Computed values

Compound, Symmetry, System, Method, Cubic anharmonicity of the forces at classical thermal amplitudes as a percentage of the harmonic term, 100 × τ_4ph⁻¹/τ_total⁻¹ for heat-carrying modes, Tunnelling contribution as a percentage of thermal conductivity
FeMgO14P4V, #1, at 600 K, r2SCAN+U, 19, 23, 37
As4Ba2CaIn2, #12, at 600 K, r2SCAN+rVV10, 29, 12, 18
Cu3MoS4, P-43m, at 300 K, r2SCAN meta-GGA, 21, 12, 3
PdPtS2, #53, at 600 K, r2SCAN meta-GGA, 21, 23, 1